Crystal & Symmetry & Method & Result \\
\hline
AlB2-type zirconium boride & No. 191 & B3LYP & cell volume V (3 atoms) 31.17 Å³ \\
Hf2PdN & P4/nmm & r2SCAN & conventional cell volume 119.4 Å³; number of formula units Z 2 \\
Zr3Al2SiN & Fd-3m & r2SCAN & unit-cell volume 1784 Å³; number of atoms in the cell 112 \\
cubic AlLu & No. 221 & r2SCAN+SOC & conventional cell volume (Z = 1) 42.40 Å³ \\
cubic Al16Ru7Sc6 & No. 225 & PBEsol & unit cell volume (116 atoms) 1848 Å³ \\
Nb6V & R-3 & PBEsol & cell volume V (hexagonal axes) 354.3 Å³; number of formula units Z 3; volume per atom 16.87 Å³ \\
monoclinic C4Ge3Si & No. 6 & HSE06 & volume of the conventional unit cell (8 atoms) 121.5 Å³; volume per atom 15.19 Å³ \\
rhombohedral S3SeTeZn5 & No. 160 & MACE-MPA-0 (machine-learned potential) & cell volume V (hexagonal axes) 679.7 Å³; number of formula units Z 3 \\